1. amorphous Ti85Hf15 oxide: r2SCAN with HSE06's shift (remark: a learned potential made the glass) calculated Tauc gap 4.095 eV, RI at 633 nm 2.368
2. amorphous hafnium titanium yttrium oxide (Ti/(Hf+Ti+Y) = 0.23, Y/(Hf+Ti+Y) = 0.2): r2SCAN with HSE06's shift (remark: a learned potential made the glass) calculated Tauc gap 4.378 eV, RI at 633 nm 2.141
3. amorphous silicon yttrium oxide (Si₀.₈₆Y₀.₁₄O₁.₉₃): r2SCAN with HSE06's shift (remark: a learned potential made the glass) calculated Tauc gap 6.652 eV, RI at 633 nm 1.543
4. amorphous hafnium aluminum oxide (Al/(Hf+Al) = 0.4): r2SCAN with HSE06's shift (remark: a learned potential made the glass) calculated Tauc gap 5.596 eV, RI at 633 nm 1.982
5. amorphous Te-Sb-Ge (33 at.% Sb and 14 at.% Ge, balance Te): r2SCAN with HSE06's shift (remark: a learned potential made the glass; this method failed a lab check: Tauc gap, between like materials) calculated Tauc gap 0.546 eV